DFT results

orthorhombic YAgSe2 [P212121] was studied in HSE, where its unit-cell volume equals 400.6 Å³ and its number of atoms in the cell equals 16.